Simulation summary

Within PBE+U, CsRb<sub>2</sub>FeF<sub>5</sub> (space group P4/mbm) (remark: another spin order may be lower) is found to have a magnetic moment of 4.00 μB per formula unit. ErAgTe<sub>2</sub> (space group P3m1) was studied in r2SCAN (remark: 4f moments left out), where its total spin moment equals 0.00 μB per formula unit.